r2SCAN run on AlBP2 (Cm, #8) finished: mean distance from B to its 4 nearest neighbours = 2.060 Å, mean distance from Al to its 4 nearest neighbours = 2.307 Å